Crystal, Symmetry, Method, Result
monoclinic SrAgIn, C2/m, PET-OMat-S (machine-learned potential), unit-cell volume (Z = 4) 341.5 Å³
monoclinic Ba4Zn2Bi3P, Cm, HSE06, unit-cell volume 712.8 Å³; number of formula units Z 2
monoclinic TaNbO5, P2_1/m, MACE-MPA-0 (machine-learned potential), unit-cell volume 202.2 Å³; number of atoms in the cell 14
orthorhombic CeAgSi2, Cmcm, PBEsol, unit-cell volume 298.7 Å³; number of atoms in the cell 16; volume per atom 18.67 Å³
mercury pyroantimonate pyrochlore, -, r2SCAN, unit-cell volume 1124 Å³; number of atoms in the cell 88; volume per atom 12.77 Å³
rhombohedral Cu2Zn3Ga3, R32, PBEsol, unit-cell volume (hexagonal axes) 341.6 Å³; number of atoms in the cell 24
Cu3Au-type PdCu3, -, r2SCAN, unit-cell volume (Z = 1) 49.56 Å³
rhombohedral RbPt4Ge2, R-3m, r2SCAN, "unit-cell volume (hexagonal axes, Z = 3) 439.7 Å³; volume per atom 20.94 Å³"
orthorhombic CaSSe4, Pmn2_1, rev-vdW-DF2, unit-cell volume (12 atoms) 398.6 Å³
orthorhombic TiNbFe, Imma, r2SCAN, unit-cell volume (Z = 4) 183.4 Å³
PdAuSn8, C222, PBE, unit-cell volume (20 atoms) 512.7 Å³
orthorhombic Hf2FeCo2, Immm, PBEsol, unit-cell volume 144.7 Å³; number of formula units Z 2; volume per atom 14.47 Å³
monoclinic Li3UF6, C2/m, r2SCAN+U, unit-cell volume 428.0 Å³; number of formula units Z 4
CaMg2Sb2, P-3m1, r2SCAN, unit-cell volume (5 atoms) 142.6 Å³; volume per atom 28.53 Å³
cubic Rb2NaIrO6, Fm-3m, SevenNet-0 (machine-learned potential), unit-cell volume (40 atoms) 630.6 Å³; volume per atom 15.76 Å³
Ti2Ga, P63/mmc, r2SCAN, unit-cell volume (6 atoms) 95.77 Å³